DFT results

| Formula | Symmetry | Method | ΔH_fus (AIMD) [kJ/mol] | (V_liquid − V_solid)/V_solid at T_m [%] | Melt density from ab initio molecular dynamics at the calculated melting temperature [g/cm³] |
|---|---|---|---|---|---|
| Li3TbAs2 | P-3m1 | ab initio molecular dynamics (r²SCAN, at a learned potential's melting point) | 155.4 | 20.7 | 3.76 |